Formula; Symmetry; Method; Result
RbPbInCl6; P-31c; r2SCAN+rVV10; "field gradient Vzz (Rb) -0.026 ×10²¹ V/m²; field gradient's asymmetry (Rb) 0.00; quadrupole coupling size (Rb) 0.085 MHz; highest NQR line (Rb) 0.043 MHz; field gradient Vzz (Pb) 7.45 ×10²¹ V/m²; field gradient's asymmetry (Pb) 0.00"
Ta2Nb3Mn; R-3m; HSE06; "density of states within about 0.2 eV of the Fermi level 0.355 states/eV per atom; shear modulus (Hill average) 86.86 GPa; Young's modulus (Hill average) 228.4 GPa; elastic constant C11 306.6 GPa; elastic constant C12 135.5 GPa; elastic constant C13 161.1 GPa"